Computed values

Zn(HSO4)2 (zinc bisulfate) [P21/c], conduction-band electrons / r²SCAN + SOC / highest power factor over relaxation time (300 K): 3.1 ×10¹⁰ W/(m K² s) / highest power factor over relaxation time (600 K): 8.5 ×10¹⁰ W/(m K² s) / highest power factor over relaxation time (900 K): 15 ×10¹⁰ W/(m K² s)
Tl2HgSnTe4 [I-42m] / r²SCAN+rVV10 / density: 7.86 g/cm³ / energy above competing phases: -16 meV/atom / cohesive energy: 2.63 eV/atom
MgAu2Sb [P4/mmm] / DFT-r2SCAN / mean interband ε2 from 800 to 2500 nm: 23
Mo2WSe6 [Cm] / rVV10 / lowest optical phonon at the zone centre (negative if imaginary): 106.4 cm⁻¹
CuPd (110) deposited on N-terminated MoN (11−20) / r²SCAN+rVV10 / work of separation: 2.06 J/m² / work of adhesion (at most twice the metal's surface energy): 2.06 J/m² / contact angle: 87 degrees / spacing: 1.00 Å
SrCaSn [P4/nmm] / DFT-r2SCAN / theoretical band gap: 0.45 eV
Li2PaTi2S6 [C2/m] / DFT-r2SCAN / states at the Fermi level: 0.20 per eV per atom
Sr2TiIrO6 [C2/m] / DFT-r2SCAN / volume: 12.1 Å³/atom